DFT-r2SCAN gives orthorhombic RhPtGe$_2$ [Pmc2$_1$] an ε″ (interband, 0.5 eV) of 6.7, an ε″ (interband, 0.75 eV) of 11, an ε″ (interband, 1 eV) of 14, an ε″ (interband, 1.25 eV) of 17, an ε″ (interband, 1.5 eV) of 19 and an ε″ (interband, 2 eV) of 19.